DFT results

With r²SCAN, we obtain for tetragonal Nd2CdGe2 (P4/mbm) a plasma energy of 2.71 eV, a Fermi velocity vF (rms) of 4.59 ×10⁵ m/s, a resistivity–mean free path product (ρλ) of 32.8 ×10⁻¹⁶ Ω m², a lowest Drude plasma frequency of 2.46 eV, a largest principal value of ωp of 3.14 eV and a ρλ along the most favorable axis of 22.8 ×10⁻¹⁶ Ω m².
Calculations on orthorhombic Mn2O(PO4) (Pnma) with HSE06 yield a calculated band-gap energy of 2.05 eV.